Calculated properties

compound & symmetry & system & method & result \\
\hline
magnesium copper germanide (MgCu$_{6}$Ge$_{2}$) & P4/mmm, No. 123 & - & DFT-r2SCAN & unscreened plasma energy of free electrons 6.62 eV; least unscreened plasma energy over polarisations 6.08 eV; lowest plasmon 15.04 eV; plasmonic quality −ε1/ε2 at 633 nm 0.54; sunlight absorbed by an opaque piece 31 %; daylight through a 10 nm film 28 % \\
yttrium gallium telluride (Y$_{3}$GaTe$_{6}$) & Cmc2$_{1}$, No. 36 & temperature: 900, bands: hse06, carriers: holes, doping: 19 & AMSET without the carriers' screening of phonons (r2SCAN's bands fitted to HSE06's, with spin-orbit coupling) & Seebeck coefficient with 10¹⁹ holes per cm³ at 900 K by AMSET 441 μV/K; peak power factor with holes at 900 K by AMSET 7.0 μW/(cm K²); peak power factor with holes at 900 K by AMSET along the best axis 9.8 μW/(cm K²); ratio of the best axis's peak power factor with holes at 900 K by AMSET to the worst axis's at that doping 2.0; peak figure of merit with holes at 900 K for an assumed lattice 0.52 \\